Calculated properties

1. NaPuO5P (C2/c, #15): r2SCAN magnetic moment 4.0 μB/formula unit
2. Mn4ZrHf (F-43m, #216): HSE06 (remark: another spin order may be lower) magnetic moment 10.92 μB/formula unit
3. SrTi2Sb2O (P4/mmm): r2SCAN magnetic moment 0.00 μB/formula unit
4. Gd2CuGe6 (C2/m): r2SCAN+rVV10 magnetic moment 0.00 μB/formula unit